Simulation summary

r2SCAN meta-GGA gives ZrPaLiS$_4$ (#74) a volume magnetization μ$_{0M}$ of 0.13 T and a spin polarization at E$_F$ of 62 %. r2SCAN meta-GGA gives Mn$_6$VTi$_5$ (#71) a volume magnetization μ$_{0M}$ of 0.35 T and a spin polarization at E$_F$ of -68 %. r2SCAN+U predicts that LiCo5F12 (Cmmm) has a volume magnetization μ$_{0M}$ of 0.23 T and a spin polarization at E$_F$ of -100 %. r2SCAN meta-GGA gives InLa$_6$Sb (#123) a volume magnetization μ$_{0M}$ of 0.049 T and a spin polarization at E$_F$ of -1 %.